DFT results

| Crystal | Symmetry | System | Method | Remark | Result |
|---|---|---|---|---|---|
| Ca2Y2HfCO2N2 | P4/nmm | - | r2SCAN | - | bulk elastic modulus 156 GPa |
| AuZnGa | F-43m | H_i | r2SCAN | sensitive to the k-mesh | H binding energy (one added atom) -0.67 eV |
| CsBiO2 | C2/c | - | r2SCAN | - | EFG V_zz (Cs) -9.21 ×10²¹ V/m²; EFG asymmetry (Cs) 0.94; Cs quadrupolar coupling magnitude 0.763 MHz; max. NQR freq. (Cs) 0.148 MHz; EFG V_zz (Bi) -64.9 ×10²¹ V/m²; EFG asymmetry (Bi) 0.90 |
| KUAu2Sb2 | P-3m1 | - | r²SCAN+rVV10 | - | Fermi-level DOS projected onto U 6d orbitals (per eV per U atom) 0.32; Fermi-level DOS projected onto U 5f orbitals (per eV per U atom) 0.38; Fermi-level DOS projected onto Au 5d orbitals (per eV per Au atom) 0.038; Fermi-level DOS projected onto Sb 5s orbitals (per eV per Sb atom) 0.006; Fermi-level DOS projected onto Sb 5p orbitals (per eV per Sb atom) 0.14 |
| NaDyPd6O8 | Pm-3 | T/K = 300 | r2SCAN | - | median free path of the heat carriers 67 nm; median group velocity v_g of the heat carriers 2.7 km s⁻¹; median relaxation time τ of the heat carriers 23 ps |
| Ca6Au5Bi | Cmmm | - | r2SCAN | - | reflectivity at 450 nm 49 %; reflectivity at 550 nm 60 %; reflectivity at 633 nm 64 %; reflectivity at 650 nm 65 % |
| CsSmZnTe3 | Cmcm | - | HSE06 | 4f moments left out | magnetic moment per atom 0.00 μB per atom |
| Fe2ZnGa | P4/mmm | - | r2SCAN | - | G 43.3 GPa; Young modulus 118 GPa; Poisson ratio 0.36; ρ 8.02 g/cm³; bulk modulus of elasticity 139 GPa; A_U 14 |
| La2FeGa6 | Fm-3m | - | r2SCAN | - | dip position in the reflection spectrum 510 nm; R at the reflectance dip 53 % |
| CsCl-type YZn | - | - | r2SCAN | - | interband ε_2 at 3 eV 13; interband ε_2 at 5 eV 4.3 |
| BaPt2GaGe | P4/nmm | - | r2SCAN | - | absorption cross section per unit volume of a small sphere in water from 400 to 700 nm 26 μm²/μm³; absorption cross section per unit volume of a small sphere in water from 700 to 1350 nm 6.3 μm²/μm³ |
| Ba2BN2Br | R-3m | - | HSE06 | - | calculated smallest valence-to-conduction band gap at the same k-point 3.917 eV |
| (10-13)-oriented Ba3Zn2Ga4 surface | P-6m2 | - | r²SCAN+rVV10 | - | surface energy per unit area 0.89 J m-2 |
| LiCaCuSiS4 | I-4 | - | r²SCAN, of the electrons alone, at long wavelengths | - | optical birefringence 0.089; optical refractive index 2.317 |
| RhCuO3 | C2/m | - | r2SCAN | - | volume per atom 10.9 Å³/atom |
| (001)-oriented FeCo3 surface | P4/mmm | Co termination above Co and Fe and, on the other side, Co termination above Fe | r2SCAN | - | avg. surface energy γ_s 2.58 J m-2; mean direction-averaged surface stress (tensile positive) 2.3 N/m |
| La2Cu3InAl4 | P-4m2 | - | r2SCAN | - | dip position in the reflection spectrum 700 nm; R at the reflectance dip 49 % |
| Ba2PtCu | R3m | - | r2SCAN | - | C13 5.65 GPa; C33 22.86 GPa; C44 1.85 GPa; polycrystalline Poisson's ratio ν (Hill average) 0.343 |
| CoSb2Se4 | C2/m | - | r²SCAN+rVV10 | - | energy above hull (E_hull) 59 meV atom⁻¹; atomisation energy per atom 3.31 eV atom⁻¹; ρ 5.85 g/cm³; spin-orbit-corrected formation energy per atom -0.248 eV atom⁻¹ |
| NiPtCu | I4mm | - | r2SCAN | - | bare plasma frequency ω_pl 6.20 eV; rms band velocity at the Fermi level 4.62 ×10⁵ m/s; ρλ 7.38 ×10⁻¹⁶ Ω m²; min. plasma freq. 5.95 eV; maximum plasma frequency 6.32 eV; figure of merit ρλ along the optimal transport axis 6.92 ×10⁻¹⁶ Ω m² |
| SiS2 | I212121 | - | r2SCAN | - | stiffness matrix element C44 21.2 GPa; stiffness matrix element C55 66.2 GPa; stiffness matrix element C66 13.2 GPa |
| Kurrol's salt (NaPO3) | P21/c | - | r²SCAN shifted to the HSE06 gap | - | direct absorption onset at α = 1 μm⁻¹ 7.88 eV; calculated absorption threshold measured from the band-gap energy 0.59 eV; direct absorption onset at α = 10 μm⁻¹ 9.03 eV; optical absorption coefficient for vertical transitions at a wavelength of 589 nm 0.00 per μm; limiting efficiency of a 0.5-micrometre-thick solar cell based on the direct absorption spectrum 0.0 % |
| W4Mo5 | I4/mmm | - | r2SCAN | - | electronic density of states at the Fermi level N(E_F) 0.45 per eV per atom |
| BaH4O2Br2 | C2/c | neutral H vacancy (site 1 of 2), 36-atom cell, from the pure elements | r²SCAN+D3(BJ) | - | defect formation enthalpy ΔH_f 2.76 eV |
| CaLa2PtO6 | P21/c | electrons in the conduction band | r²SCAN+SOC | - | Seebeck coefficient S at room temperature and doping concentration 1e+18 cm⁻³ -716 uV/K; Seebeck coefficient S at room temperature and doping concentration 1e+19 cm⁻³ -518 uV/K; Seebeck coefficient S at room temperature and doping concentration 1e+20 cm⁻³ -323 uV/K; Seebeck coefficient S at room temperature and doping concentration 1e+21 cm⁻³ -143 uV/K |
| RuAsTe | P21/c | - | HSE06 | - | calculated min. direct gap 1.85 eV; calculated electronic band gap E_g with SOC included 1.60 eV; calculated minimum direct band gap with spin-orbit coupling 1.83 eV |
| CaAl2Si2-type BaMg2As2 | P-3m1 | Cr_Mg | r²SCAN+rVV10 with HSE06 band edges | - | emission bandwidth at room temperature for hole capture by a center of charge -1 0.28 eV |
| CsLiSeCl6 | P312 | - | r²SCAN+rVV10 | - | calculated min. direct gap 3.35 eV |
| Ho2O3(100) on hexagonal GaN(11-20) | - | - | r²SCAN+rVV10 | - | work of separation 1.29 J m-2; shortest film–substrate distance 1.82 angstrom; interfacial dipole energy -0.0328 eV |
| (101)-oriented Ta6MoIr surface | I4/mmm | Ta termination above Ta and Mo | r2SCAN | - | work function φ 3.81 eV |
| TiCuB | Cmcm | (001) surface, 7.5 Å film | MS1 | - | work function φ 3.95 eV |
| Zr3CoCu2 | Cmmm | - | r2SCAN | - | average Bader volume per Zr atom 15.3 Å³; average Bader volume per Co atom 19.4 Å³; average Bader volume per Cu atom 18.6 Å³ |